Calculated properties

CH6Br3HgP (space group P1) by r2SCAN+rVV10 → volume 17 Å³/atom
InTe (space group Fm-3m) by DFT-LDA → bulk modulus 54 GPa [expt.: bulk modulus = 69.7 GPa (6-coordinate)]
CsNb6S8 (space group P-3) by r2SCAN meta-GGA → interband ε2 (0.5 eV) 1.6, interband ε2 (0.75 eV) 1.4, interband ε2 (1 eV) 1.2, interband ε2 (1.25 eV) 8.2, interband ε2 (1.5 eV) 17, interband ε2 (2 eV) 10
ScMg2Zr (space group P4/mmm) by r2SCAN meta-GGA → electrons per atom (filled shells, Sc 3d) 2.1, band centre from the Fermi level (filled shells, Sc 3d) -0.94 eV, electrons per atom (filled shells, Zr 4d) 3.5, band centre from the Fermi level (filled shells, Zr 4d) -1.09 eV
AgAlSnTe4 (space group I-4) by r2SCAN and r2SCAN+rVV10 → highest polar longitudinal frequency 324 cm-1
cubic Sc2O3 (space group Ia-3), Mg on Sc's site next to Zr on Sc's site by HSE06 hybrid DFT → binding energy (positive if they attract) (Fermi level at mid-gap) 0.33 eV, binding energy (positive if they attract) (Fermi level at the conduction band's bottom) -0.09 eV, binding energy (positive if they attract) (between neutral defects) 4.86 eV
Ce4N2Te2Se (space group C2/m) by r2SCAN+rVV10 → mean Bader basin volume (Ce) 21.2 Å³, mean Bader basin volume (N) 15.6 Å³, mean Bader basin volume (Te) 42.4 Å³, mean Bader basin volume (Se) 30.2 Å³
Al-Zr-Hf-O glass (cation ratio Al:Zr:Hf = 61:31:8) by r2SCAN+rVV10 (remark: a learned potential made the glass) → electronic dielectric constant 3.61, static dielectric constant 14.0
C12H10BiCl3N2 (space group P-1) by r2SCAN+rVV10 → mean Bader charge (N) -1.36 e, mean Bader charge (H) 0.09 e, mean Bader charge (C) 0.16 e, mean Bader charge (Bi) 1.76 e, mean Bader charge (Cl) -0.65 e
Zn3InAlO6 (space group R3m) by r2SCAN meta-GGA → nearest neighbours (Al–O) 1.88 Å, nearest neighbours (Zn–O) 1.95 Å, nearest neighbours (In–O) 2.17 Å
K2Hf2S5 (space group C2/c) by r2SCAN+rVV10 → distance to the next valence band 0.00 eV
Hf4CoGa3 (space group Pmm2) by PET-OMat-S (machine-learned potential) → bulk modulus 127 GPa
Sc2CoB6 (space group Pbam) by r2SCAN meta-GGA → plasma frequency 2.26 eV, rms Fermi velocity 2.72 ×10⁵ m/s, resistivity times mean free path 29.0 ×10⁻¹⁶ Ω m², lowest plasma frequency 1.85 eV, highest plasma frequency 2.84 eV, resistivity times mean free path along best axis 19.6 ×10⁻¹⁶ Ω m²
Cs3W2OCl10 (space group I4/mmm) by r2SCAN+U+rVV10 → volume 30 Å³/atom
10H-SiC (space group P3m1) by r2SCAN meta-GGA → density 3.22 g/cm³, energy above competing phases -299 meV/atom, cohesive energy 6.44 eV/atom [expt.: SiC (phase not stated): density = 3.2 g/cm³ (fibre); SiC (β, F-43m): cohesive energy = 300 kcal/mol]
Cs2Li3At5 (space group C2/m) by PET-MAD-S 1.6 (machine-learned potential) (remark: doubtful: it relaxed to a cell whose proportions differ from the given one's by over 8%) → formation energy -1.4 eV/atom
SrLa4Al4TiO15 (space group Cmmm), free carriers (electrons) by HSE06 with spin–orbit coupling → Seebeck coefficient at 900 K (doping 1e+18 per cm³) -768 μV/K, Seebeck coefficient at 900 K (doping 1e+19 per cm³) -570 μV/K, Seebeck coefficient at 900 K (doping 1e+20 per cm³) -371 μV/K, Seebeck coefficient at 900 K (doping 1e+21 per cm³) -173 μV/K
ZnO (space group P3m1) by r2SCAN meta-GGA (remark: signs depend on the cell's orientation) → electrons' part of the Pockels coefficient (r33) -4.81 pm/V, electrons' part of the Pockels coefficient (r13) 2.18 pm/V, electrons' part of the Pockels coefficient (r51) 2.17 pm/V, electrons' part of the Pockels coefficient (r22) 1.93 pm/V
ZrAs2 (space group Pnma) by r2SCAN meta-GGA → reflectance (450 nm) 52 %, reflectance (550 nm) 51 %, reflectance (633 nm) 50 %, reflectance (650 nm) 49 %
CsKRbAu3As2 (space group R3m), (1,1) superlattice by r2SCAN meta-GGA → electron effective mass 0.30 m_e
GeS2 (space group Ibam), 300 K by r2SCAN+rVV10 → lattice thermal conductivity within one 100 nm grain (a) 0.71 W/(m K), lattice thermal conductivity within one 100 nm grain (b) 0.95 W/(m K), lattice thermal conductivity within one 100 nm grain (c) 14 W/(m K)
Cu2InAlSe4 (space group I-4) by r2SCAN meta-GGA → rms displacement along one axis at 0 K (Cu) 0.055 Å, rms displacement along one axis at 0 K (In) 0.041 Å, rms displacement along one axis at 0 K (Al) 0.052 Å, rms displacement along one axis at 0 K (Se) 0.043 Å
Ti3Rh (space group Cmcm) by r2SCAN meta-GGA → plasma frequency 2.88 eV, rms Fermi velocity 2.75 ×10⁵ m/s, resistivity times mean free path 18.7 ×10⁻¹⁶ Ω m², lowest plasma frequency 2.76 eV, highest plasma frequency 3.11 eV, resistivity times mean free path along best axis 15.1 ×10⁻¹⁶ Ω m²
Al2Si2O7 (space group C2/c), Ni_i defect by r2SCAN, against HSE06's band edges → defect's donor level, below the conduction-band bottom 2.42 eV, defect's deepest level, from the nearer band edge 2.42 eV
Zr6IrIn (space group R-3) by r2SCAN meta-GGA → electrons per atom (filled shells, In 5p) 2.5, band centre from the Fermi level (filled shells, In 5p) -2.27 eV
HfAuAl (space group F-43m), 300 K by r2SCAN meta-GGA → median free path (heat carriers) 180 nm, median speed (heat carriers) 2.1 km/s, median lifetime (heat carriers) 73 ps
Pb3HgS2Te2 (space group P3m1) by PET-OMat-S (machine-learned potential) → lowest optical phonon at the zone centre (negative if imaginary) 10.13 cm⁻¹
AgCdBr3 (space group P2_1/m) by HSE06 hybrid DFT → calculated least direct gap 2.78 eV, calculated band gap with spin-orbit coupling 2.65 eV
ordered AlAs0.5Sb0.5 (space group P3m1), under biaxial strain of +1% in the (0001) plane, other dimensions fixed by r2SCAN meta-GGA → mean distance to the nearest neighbour 2.536 Å, shortest distance from Al to its first shell of neighbours 2.481 Å, longest distance from Al to its first shell of neighbours 2.684 Å
CaMgAg2 (space group P4/mmm) by r2SCAN meta-GGA → quadrupole coupling size (Mg) 1.75 MHz, highest NQR line (Mg) 0.524 MHz, field gradient Vzz (Ag) -0.45 ×10²¹ V/m², field gradient's asymmetry (Ag) 0.00
VWAs4 (space group Cm) by r2SCAN meta-GGA → mean Bader basin volume (V) 9.9 Å³, mean Bader basin volume (W) 14.7 Å³, mean Bader basin volume (As) 18.7 Å³
Mn4SSeTe2 (space group R3m) by PET-OMat-S (machine-learned potential) → lowest optical phonon at the zone centre (negative if imaginary) 22.62 cm⁻¹